Computed values

Within r²SCAN+rVV10, La<sub>6</sub>Ge<sub>2</sub>Se<sub>3</sub>S (#12) is found to have a CIE L* of 60, an a* coordinate in CIELAB color space of 3, a b* (CIELAB color) of -1 and a metric chroma C*<sub>ab</sub> of 3.
CaCu<sub>2</sub>O<sub>4</sub> (#68) was studied in GGA-PBEsol, where its shear elastic modulus equals 23 GPa and its modulus of elasticity equals 62 GPa.
LuSi (#63) was studied in r²SCAN, where its compression modulus equals 102 GPa.
Within r²SCAN, ScRu<sub>6</sub>Ge<sub>6</sub> (#191) is found to have a formation energy per atom of -0.2 eV/atom.
Within HSE06 with spin–orbit coupling, SiSn (Sn fraction 0.0625)/SiGe (Ge fraction 0.59375) on Si(001) is found to have an electron barrier from the first layer into the second layer of 0.233 eV, a hole barrier from the first layer into the second layer of -0.366 eV, a calculated energy gap of the first layer of 0.846 eV and a calculated energy gap of the second layer of 0.713 eV.
Within r²SCAN+rVV10, CuTiSn<sub>2</sub>S<sub>5</sub> (#36) is found to have a number of electrons in occupied 5p states per Sn atom of 1.7, a number of electrons in occupied 3p states per S atom of 4.6 and an occupied S 3p band center relative to the Fermi level of -3.32 eV.
TiTaRh (#63) was studied in r²SCAN, where its Ti 3d partial density of states at the Fermi level per eV per Ti atom equals 1.21, its Ta 5d partial density of states at the Fermi level per eV per Ta atom equals 0.60 and its Rh 4d partial density of states at the Fermi level per eV per Rh atom equals 0.46.
Within PET-OMat-S (machine-learned potential), KNaZn<sub>2</sub>As<sub>2</sub> (#164) is found to have a Voigt–Reuss–Hill shear modulus of 22.86 GPa, a modulus of elasticity (Hill average) of 55.30 GPa, a single-crystal elastic constant C11 of 106.2 GPa, a single-crystal elastic constant C12 of 27.49 GPa, a single-crystal elastic constant C13 of 6.56 GPa and a single-crystal elastic constant C33 of 36.95 GPa.
CaFeTi2N4 (Cmcm) was studied in HSE, where its calculated electronic band gap equals 0.0 eV.
Within r²SCAN, Ce<sub>2</sub>C<sub>2</sub>Cl (#15) is found to have a Fermi-level density of states of 0.49 per eV per atom.
Within r²SCAN, AlSbO<sub>4</sub> (#13) is found to have a volume per atom of 10 Å³ per atom.
1T-TiS<sub>2</sub> (uniaxially strained by -1% along [11-20]) was studied in GFN1-xTB (tight binding) (remark: doubtful: it relaxed to a cell whose proportions differ from the given one's by over 8%), where its frequency of the lowest Γ-point optical mode (negative values denote imaginary frequencies) equals 227.5 cm^-1.
Within HSE, a complex of a substitutional S atom and a substitutional O atom in cubic diamond (C) (remark: O_C–S_C(0) has rearranged away from the named sites; O_C–S_C(-1) has rearranged away from the named sites) is found to have an acceptor level (−/0) above E<sub>v</sub> of 4.03 eV and an acceptor level (−/0) below E<sub>c</sub> of 1.28 eV.
The (0001) facet of IrPt<sub>3</sub>Sb<sub>8</sub> (#148) (film 11.2 angstroms in thickness) was studied in r²SCAN, where its calculated electronic band gap equals 0.0 eV.
Hf<sub>3</sub>InC (#63) was studied in r²SCAN, where its Hf 5d partial density of states at the Fermi level per eV per Hf atom equals 0.71, its In 5s partial density of states at the Fermi level per eV per In atom equals 0.017, its In 5p partial density of states at the Fermi level per eV per In atom equals 0.17 and its C 2p partial density of states at the Fermi level per eV per C atom equals 0.066.
Within SevenNet-0+D3(BJ) (machine-learned potential), CaIn<sub>2</sub>O<sub>4</sub> (#227) is found to have a formation energy per atom of -2.1 eV/atom.
Mg migration by the vacancy mechanism in MgTe (F-43m) (charge: 2, path: the easiest) was studied in r²SCAN+rVV10 on a learned potential's paths, where its diffusion energy barrier equals 0.73 eV.
In2UBr2Cl4 (C2/m) was studied in r²SCAN+U shifted to the HSE06 gap, where its photon energy at which the direct absorption coefficient reaches 1 μm⁻¹ equals 3.14 eV, its calculated onset energy in excess of the band gap E<sub>g</sub> equals 0.11 eV, its photon energy at which the direct absorption coefficient reaches 10 μm⁻¹ equals 4.80 eV, its absorption coefficient at 589 nm from direct transitions equals 0.00 per μm and its theoretical maximum power conversion efficiency of a 0.5 μm thick solar cell from direct absorption equals 1.9 %.
DyCuOSe (#129) was studied in HSE (remark: 4f levels left out), where its calculated electronic band gap equals 2.4 eV.
Within r²SCAN and r²SCAN+rVV10, GaSiPS (#156) (remark: signs depend on the cell's orientation) is found to have an electro-optical coefficient r33 of 0.84 pm/V, an electro-optical coefficient r51 of -0.55 pm/V, an electro-optical coefficient r22 of -0.43 pm/V and an electro-optical coefficient r13 of -0.31 pm/V.
YTiN (P4/nmm) was studied in r²SCAN, where its total magnetic moment per atom equals 0.0 μB per atom.
Within HSE06 with spin–orbit coupling, electrons in AgScSe2 (P-3m1) is found to have a maximum S²σ/τ at 300 K of 14 ×10¹⁰ W/(m K² s), a maximum S²σ/τ at 600 K of 44 ×10¹⁰ W/(m K² s) and a maximum S²σ/τ at 900 K of 79 ×10¹⁰ W/(m K² s).
Within HSE06 with spin-orbit coupling where it matters, over all directions, RaGeS<sub>3</sub> (#14) is found to have a m<sub>e</sub>* of 0.96 m_0.
Within r²SCAN+rVV10, TlGaSnSe<sub>3</sub> (#63) is found to have a V<sub>zz</sub>(Tl) of -1.56 ×10²¹ V/m², a V<sub>zz</sub>(Ga) of -6.58 ×10²¹ V/m², a gallium electric field gradient (EFG) asymmetry parameter of 0.45, a magnitude of e²qQ/h at the Ga site of 27.2 MHz and a highest nuclear quadrupole resonance frequency of gallium of 14.1 MHz.